We ran r2SCAN + spin-orbit coupling on VCo2Ni (space group P4/mmm) and found that its magnetocrystalline anisotropy K is -0.42 MJ/m³, its magnetocrystalline anisotropy (MCA) is -0.038 meV per magnetic atom and its magnetic polarization J (spin only) is 0.24 T.
When NaCrSnSe4 (space group Pm) is calculated with r2SCAN + spin-orbit coupling, the magnetocrystalline anisotropy K is 0.066 MJ/m³ and the magnetocrystalline anisotropy (MCA) is 0.072 meV per magnetic atom.
When Ni5Ir (space group P-62m) is calculated with r2SCAN + spin-orbit coupling, the magnetocrystalline anisotropy K is -11.8 MJ/m³, the magnetocrystalline anisotropy (MCA) is -0.83 meV per magnetic atom and the magnetic polarization J (spin only) is 0.80 T.
We ran r2SCAN + spin-orbit coupling on Rb2KMnF6 (space group I4/m) and found that its magnetocrystalline anisotropy K is 0.69 MJ/m³, its magnetocrystalline anisotropy (MCA) is 0.74 meV per magnetic atom, its anisotropy field Ba is 6.4 T, its magnetic hardness parameter κ is 3.45, its theoretical limit of the magnetic energy product (BH)_max is 14 kJ/m³ and its magnetic polarization J (spin only) is 0.27 T.
When Hf2Mn (space group C2/m) is calculated with r2SCAN + spin-orbit coupling, the magnetocrystalline anisotropy K is 2.53 MJ/m³ and the magnetocrystalline anisotropy (MCA) is 0.94 meV per magnetic atom.
We ran r2SCAN + spin-orbit coupling on LaTiPt2Zn (space group I-4m2) and found that its magnetocrystalline anisotropy K is -0.21 MJ/m³ and its magnetocrystalline anisotropy (MCA) is -0.13 meV per magnetic atom.
When Ag2Mn2InS6 (space group C2/m) is calculated with r2SCAN + spin-orbit coupling, the magnetocrystalline anisotropy K is 0.092 MJ/m³, the magnetocrystalline anisotropy (MCA) is 0.061 meV per magnetic atom, the anisotropy field Ba is 0.60 T, the magnetic hardness parameter κ is 0.88, the theoretical limit of the magnetic energy product (BH)_max is 29 kJ/m³ and the magnetic polarization J (spin only) is 0.38 T.
When Ti2MnPdSb2 (space group R3m) is calculated with r2SCAN + spin-orbit coupling, the magnetocrystalline anisotropy K is -0.047 MJ/m³ and the magnetocrystalline anisotropy (MCA) is -0.034 meV per magnetic atom.
When ScNb2Co9 (space group R-3m) is calculated with r2SCAN + spin-orbit coupling, the magnetocrystalline anisotropy K is 3.64 MJ/m³, the magnetocrystalline anisotropy (MCA) is 0.39 meV per magnetic atom, the anisotropy field Ba is 8.5 T, the magnetic hardness parameter κ is 2.00, the theoretical limit of the magnetic energy product (BH)_max is 228 kJ/m³ and the magnetic polarization J (spin only) is 1.07 T.
When Ni14RhGe (space group Amm2) is calculated with r2SCAN + spin-orbit coupling, the magnetocrystalline anisotropy K is 0.29 MJ/m³, the magnetocrystalline anisotropy (MCA) is 0.021 meV per magnetic atom, the anisotropy field Ba is 1.1 T, the magnetic hardness parameter κ is 0.90, the theoretical limit of the magnetic energy product (BH)_max is 88 kJ/m³ and the magnetic polarization J (spin only) is 0.67 T.
We ran r2SCAN + spin-orbit coupling on FeTiTe3 (space group P21/m) and found that its magnetocrystalline anisotropy K is 0.48 MJ/m³ and its magnetocrystalline anisotropy (MCA) is 0.40 meV per magnetic atom.
We ran r2SCAN + spin-orbit coupling on Ni8IrPt2 (space group P-1) and found that its magnetocrystalline anisotropy K is 5.21 MJ/m³, its magnetocrystalline anisotropy (MCA) is 0.47 meV per magnetic atom, its anisotropy field Ba is 18 T, its magnetic hardness parameter κ is 3.60, its theoretical limit of the magnetic energy product (BH)_max is 100 kJ/m³ and its magnetic polarization J (spin only) is 0.71 T.
We ran r2SCAN + spin-orbit coupling on FePd4PtP (space group P4/mmm) and found that its magnetocrystalline anisotropy K is -0.52 MJ/m³ and its magnetocrystalline anisotropy (MCA) is -0.34 meV per magnetic atom.
When Sc5Co2Sb (space group I4/mcm) is calculated with r2SCAN + spin-orbit coupling, the magnetocrystalline anisotropy K is 0.10 MJ/m³ and the magnetocrystalline anisotropy (MCA) is 0.050 meV per magnetic atom.